First-principles data

Formula	Symmetry	Theory	Result
Sc₃Si₅	#189	vdW-DF-C09	unit cell volume (8 atoms) 132.6 Å³
BeMgSn₂As₄	#121	rVV10	unit cell volume (16 atoms) 414.8 Å³; volume per atom 25.93 Å³
Fe₄CoNi₃B₄	#38	MACE-MPA-0 (machine-learned potential)	unit cell volume (24 atoms) 213.4 Å³
Ag3AsS3	R3c	DFT (PBEsol)	unit cell volume (hexagonal axes) 859.2 Å³; number of formula units Z 6
Cd₆S₅Te	#146	WC	unit cell volume (hexagonal axes, 36 atoms) 946.8 Å³; volume per atom 26.30 Å³
GaAl2PAs2	P3m1	SevenNet-l3i5 (machine-learned potential)	unit cell volume 135.3 Å³; number of atoms in the cell 6
Nb₃WMo₆	#38	DFT (r2SCAN)	unit cell volume (20 atoms) 325.6 Å³
TiNiP	#62	DFT (r2SCAN)	unit cell volume (12 atoms) 147.7 Å³
Ti₂Mo₂C₃N	#166	r2SCAN+rVV10	unit cell volume (hexagonal axes) 240.5 Å³; number of formula units Z 3
MgScZrS₄	#74	DFT (r2SCAN)	unit cell volume (Z = 4) 605.6 Å³; volume per atom 21.63 Å³
PtPd	#187	DFT (r2SCAN)	unit cell volume (2 atoms) 30.32 Å³; volume per atom 15.16 Å³
HfPtS₄	#164	r2SCAN+rVV10	unit cell volume 123.8 Å³; number of formula units Z 1